Calculated properties

compound & symmetry & functional & remark & result \\
\hline
Hf$_3$Si$_2$ contact to ZnTe(001) & - & DFT (r2SCAN) & - & energy per unit interface area 0.59 J/m2 \\
intermetallic Zr$_2$Fe$_3$Ni$_4$ & C2/m, no. 12 & DFT (r2SCAN) & metallic, and in good metals electrons carry most of the heat & bulk-to-shear modulus ratio 2.72; longitudinal wave velocity 5.47 km/s; sound velocity v$_T$ (shear mode) 2.72 km/s; average acoustic velocity 3.05 km/s; θ$_{Debye}$ 383 K; κ$_{min}$ 1.1 W/(m·K) \\